Calculated properties

As measured, NiSbS (P213) has a density of 6.65 g/cm³ (ullmannite, specific gravity of mineral). DFT-r2SCAN gives NiSbS [P213, cubic] an energy above hull (E_hull) of 0.0 meV/atom, a cohesive energy per atom of 3.73 eV atom⁻¹, a total density of states (TDOS) at EF of 0.40 per eV per atom, a Sommerfeld constant without mass enhancement of 2.85 mJ/(mol K²), a theoretical density of 6.76 g cm⁻³ and a SOC-corrected formation energy of -0.348 eV atom⁻¹.

DFT-r2SCAN gives Pt3CuZn2 [P4/mmm] an energy above hull (E_hull) of 7 meV/atom, a cohesive energy per atom of 4.47 eV atom⁻¹, a total density of states (TDOS) at EF of 0.28 per eV per atom, a Sommerfeld constant without mass enhancement of 4.02 mJ/(mol K²), a theoretical density of 15.52 g cm⁻³ and a SOC-corrected formation energy of -0.458 eV atom⁻¹.

DFT-r2SCAN predicts that Pd9Au2In [P4/mmm, tetragonal] has an energy above hull (E_hull) of 10 meV/atom, a cohesive energy per atom of 4.05 eV atom⁻¹, a total density of states (TDOS) at EF of 0.96 per eV per atom, a Sommerfeld constant without mass enhancement of 27.2 mJ/(mol K²), a theoretical density of 12.96 g cm⁻³ and a SOC-corrected formation energy of -0.211 eV atom⁻¹.

r2SCAN+rVV10 predicts that LaSe2S [Cmcm, orthorhombic] has an energy above hull (E_hull) of 38 meV/atom, a cohesive energy per atom of 4.74 eV atom⁻¹, a total density of states (TDOS) at EF of 0.17 per eV per atom, a Sommerfeld constant without mass enhancement of 1.60 mJ/(mol K²) and a theoretical density of 5.65 g cm⁻³.

DFT-r2SCAN gives Y2MgFeC [P4/mmm, tetragonal] an energy above hull (E_hull) of 57 meV/atom, a cohesive energy per atom of 4.65 eV atom⁻¹, a total density of states (TDOS) at EF of 0.70 per eV per atom, a Sommerfeld constant without mass enhancement of 8.20 mJ/(mol K²) and a theoretical density of 4.60 g cm⁻³.

DFT-r2SCAN gives Sr3Au2Zn [Pnma] an energy above hull (E_hull) of 4 meV/atom, a cohesive energy per atom of 2.90 eV atom⁻¹, a total density of states (TDOS) at EF of 0.56 per eV per atom, a Sommerfeld constant without mass enhancement of 7.92 mJ/(mol K²), a theoretical density of 6.58 g cm⁻³ and a SOC-corrected formation energy of -0.627 eV atom⁻¹.

DFT-r2SCAN gives Hf2MnFe5B2 [P4/mbm] an energy above hull (E_hull) of 179 meV/atom, a cohesive energy per atom of 5.39 eV atom⁻¹, a total density of states (TDOS) at EF of 0.49 per eV per atom, a Sommerfeld constant without mass enhancement of 11.6 mJ/(mol K²), a theoretical density of 10.06 g cm⁻³ and a SOC-corrected formation energy of -0.225 eV atom⁻¹.

DFT-r2SCAN predicts that Mg2Pt4B [Cmmm, orthorhombic] has an energy above hull (E_hull) of 71 meV/atom, a cohesive energy per atom of 5.26 eV atom⁻¹, a total density of states (TDOS) at EF of 0.27 per eV per atom, a Sommerfeld constant without mass enhancement of 4.55 mJ/(mol K²), a theoretical density of 13.36 g cm⁻³ and a SOC-corrected formation energy of -0.605 eV atom⁻¹.

DFT-r2SCAN predicts that Nb2V4W5 [P-1, triclinic] has an energy above hull (E_hull) of 57 meV/atom, a cohesive energy per atom of 6.52 eV atom⁻¹, a total density of states (TDOS) at EF of 0.87 per eV per atom, a Sommerfeld constant without mass enhancement of 22.7 mJ/(mol K²), a theoretical density of 12.9 g cm⁻³ and a SOC-corrected formation energy of -0.022 eV atom⁻¹.

DFT-r2SCAN predicts that Sc6C2AsSe3 [C2/m, monoclinic] has an energy above hull (E_hull) of 22 meV/atom, a cohesive energy per atom of 5.65 eV atom⁻¹, a total density of states (TDOS) at EF of 0.22 per eV per atom, a Sommerfeld constant without mass enhancement of 6.2 mJ/(mol K²) and a theoretical density of 4.72 g cm⁻³.

DFT-r2SCAN predicts that Ba3Pd4Ag2 [C2/m, monoclinic] has an energy above hull (E_hull) of 94 meV/atom, a cohesive energy per atom of 3.57 eV atom⁻¹, a total density of states (TDOS) at EF of 0.38 per eV per atom, a Sommerfeld constant without mass enhancement of 8.10 mJ/(mol K²) and a theoretical density of 7.19 g cm⁻³.

DFT-r2SCAN gives CrRh2Cu [Pmmm, orthorhombic] an energy above hull (E_hull) of 51 meV/atom, a cohesive energy per atom of 4.63 eV atom⁻¹, a total density of states (TDOS) at EF of 0.81 per eV per atom, a Sommerfeld constant without mass enhancement of 7.64 mJ/(mol K²) and a theoretical density of 10.22 g cm⁻³.

DFT-r2SCAN predicts that AlTa6C3S6 [C2/m, monoclinic] has an energy above hull (E_hull) of 23 meV/atom, a cohesive energy per atom of 6.77 eV atom⁻¹, a total density of states (TDOS) at EF of 0.25 per eV per atom, a Sommerfeld constant without mass enhancement of 9.3 mJ/(mol K²), a theoretical density of 9.13 g cm⁻³ and a SOC-corrected formation energy of -1.024 eV atom⁻¹.

DFT-r2SCAN predicts that LaNi4Ge2 [R-3m] has an energy above hull (E_hull) of 47 meV/atom, a cohesive energy per atom of 4.79 eV atom⁻¹, a total density of states (TDOS) at EF of 0.79 per eV per atom, a Sommerfeld constant without mass enhancement of 12.95 mJ/(mol K²) and a theoretical density of 7.99 g cm⁻³.

DFT-r2SCAN predicts that ScNiCu [Cmcm, orthorhombic] has an energy above hull (E_hull) of 14 meV/atom, a cohesive energy per atom of 4.54 eV atom⁻¹, a total density of states (TDOS) at EF of 0.67 per eV per atom, a Sommerfeld constant without mass enhancement of 4.71 mJ/(mol K²) and a theoretical density of 6.38 g cm⁻³.

DFT-r2SCAN gives ThSnS [P4/nmm, tetragonal] an energy above hull (E_hull) of 0.0 meV/atom, a cohesive energy per atom of 5.56 eV atom⁻¹, a total density of states (TDOS) at EF of 0.34 per eV per atom, a Sommerfeld constant without mass enhancement of 2.43 mJ/(mol K²), a theoretical density of 8.50 g cm⁻³ and a SOC-corrected formation energy of -1.503 eV atom⁻¹.

r2SCAN+rVV10 predicts that EuPo [Fm-3m, cubic] has an energy above hull (E_hull) of 0.0 meV/atom, a cohesive energy per atom of 4.10 eV atom⁻¹, a total density of states (TDOS) at EF of 0.13 per eV per atom, a Sommerfeld constant without mass enhancement of 0.62 mJ/(mol K²), a theoretical density of 8.08 g cm⁻³ and a SOC-corrected formation energy of -1.569 eV atom⁻¹.

DFT-r2SCAN gives Ni3Cu [I4/mmm, tetragonal] an energy above hull (E_hull) of 41 meV/atom, a cohesive energy per atom of 4.42 eV atom⁻¹, a total density of states (TDOS) at EF of 0.84 per eV per atom, a Sommerfeld constant without mass enhancement of 7.88 mJ/(mol K²) and a theoretical density of 9.29 g cm⁻³.

DFT-r2SCAN predicts that Mg8InGa2 [C2/m, monoclinic] has an energy above hull (E_hull) of 31 meV/atom, a cohesive energy per atom of 2.08 eV atom⁻¹, a total density of states (TDOS) at EF of 0.33 per eV per atom, a Sommerfeld constant without mass enhancement of 8.6 mJ/(mol K²) and a theoretical density of 3.20 g cm⁻³.

DFT-r2SCAN gives La2Ni4Al3 [Cmce, orthorhombic] an energy above hull (E_hull) of 92 meV/atom, a cohesive energy per atom of 4.60 eV atom⁻¹, a total density of states (TDOS) at EF of 0.73 per eV per atom, a Sommerfeld constant without mass enhancement of 15.57 mJ/(mol K²) and a theoretical density of 6.48 g cm⁻³.

DFT-r2SCAN gives Ta4GaC2S [P-6m2, hexagonal] an energy above hull (E_hull) of 77 meV/atom, a cohesive energy per atom of 7.29 eV atom⁻¹, a total density of states (TDOS) at EF of 0.30 per eV per atom, a Sommerfeld constant without mass enhancement of 5.60 mJ/(mol K²), a theoretical density of 12.7 g cm⁻³ and a SOC-corrected formation energy of -0.678 eV atom⁻¹.

DFT-r2SCAN gives Y2Ir3CuGa4 [P-4m2] an energy above hull (E_hull) of 61 meV/atom, a cohesive energy per atom of 5.19 eV atom⁻¹, a total density of states (TDOS) at EF of 0.53 per eV per atom, a Sommerfeld constant without mass enhancement of 12.5 mJ/(mol K²), a theoretical density of 10.34 g cm⁻³ and a SOC-corrected formation energy of -0.697 eV atom⁻¹.

DFT-r2SCAN predicts that TbRh2B2C [I4/mmm, tetragonal] has an energy above hull (E_hull) of 0.0 meV/atom, a total density of states (TDOS) at EF of 0.33 per eV per atom, a Sommerfeld constant without mass enhancement of 4.68 mJ/(mol K²) and a theoretical density of 8.99 g cm⁻³.

DFT-r2SCAN gives SrAu2Ga3 [C2/m, monoclinic] an energy above hull (E_hull) of 68 meV/atom, a cohesive energy per atom of 3.35 eV atom⁻¹, a total density of states (TDOS) at EF of 0.38 per eV per atom, a Sommerfeld constant without mass enhancement of 5.46 mJ/(mol K²), a theoretical density of 8.92 g cm⁻³ and a SOC-corrected formation energy of -0.510 eV atom⁻¹.

DFT-r2SCAN predicts that CeDyN2 [R-3m, rhombohedral] has an energy above hull (E_hull) of 14 meV/atom, a total density of states (TDOS) at EF of 0.50 per eV per atom, a Sommerfeld constant without mass enhancement of 4.68 mJ/(mol K²), a theoretical density of 8.88 g cm⁻³ and a M_tot (excl. Dy 4f) of 0.00 μB per formula unit.

DFT-r2SCAN predicts that Sr3Rh8B6 [Fmmm, orthorhombic] has an energy above hull (E_hull) of 0.0 meV/atom, a cohesive energy per atom of 5.69 eV atom⁻¹, a total density of states (TDOS) at EF of 0.27 per eV per atom, a Sommerfeld constant without mass enhancement of 11.1 mJ/(mol K²) and a theoretical density of 8.05 g cm⁻³.

DFT-r2SCAN predicts that TbAuSn [P63mc, hexagonal] (remark: 4f levels left out) has an energy above hull (E_hull) of 52 meV/atom, a total density of states (TDOS) at EF of 0.12 per eV per atom, a Sommerfeld constant without mass enhancement of 0.84 mJ/(mol K²), a theoretical density of 11.15 g cm⁻³ and a SOC-corrected formation energy of -0.928 eV atom⁻¹.

DFT-r2SCAN predicts that Sc2CuAl3 [R-3m, rhombohedral] has an energy above hull (E_hull) of 0.0 meV/atom, a cohesive energy per atom of 4.31 eV atom⁻¹, a total density of states (TDOS) at EF of 0.66 per eV per atom, a Sommerfeld constant without mass enhancement of 9.42 mJ/(mol K²) and a theoretical density of 3.81 g cm⁻³.

DFT-r2SCAN predicts that Ta2Co2Rh [P4/mbm, tetragonal] has an energy above hull (E_hull) of 65 meV/atom, a cohesive energy per atom of 6.41 eV atom⁻¹, a total density of states (TDOS) at EF of 0.74 per eV per atom, a Sommerfeld constant without mass enhancement of 8.65 mJ/(mol K²), a theoretical density of 13.94 g cm⁻³ and a SOC-corrected formation energy of -0.257 eV atom⁻¹.

r2SCAN+U predicts that NiIrTeO6 [P-31c, trigonal] has an energy above hull (E_hull) of 91 meV/atom, a total density of states (TDOS) at EF of 0.31 per eV per atom, a Sommerfeld constant without mass enhancement of 6.57 mJ/(mol K²), a theoretical density of 7.91 g cm⁻³ and a SOC-corrected formation energy of -1.075 eV atom⁻¹.

DFT-r2SCAN predicts that V4AuAlC2 [P-6m2, hexagonal] has an energy above hull (E_hull) of 22 meV/atom, a cohesive energy per atom of 5.63 eV atom⁻¹, a total density of states (TDOS) at EF of 0.48 per eV per atom, a Sommerfeld constant without mass enhancement of 9.04 mJ/(mol K²), a theoretical density of 7.74 g cm⁻³ and a SOC-corrected formation energy of -0.524 eV atom⁻¹.

r2SCAN+U predicts that Ba3PuNb2O9 [P-3m1] has an energy above hull (E_hull) of 21 meV/atom, a total density of states (TDOS) at EF of 0.20 per eV per atom, a Sommerfeld constant without mass enhancement of 6.9 mJ/(mol K²), a theoretical density of 7.20 g cm⁻³ and a N(EF) with SOC of 0.20 per eV per atom.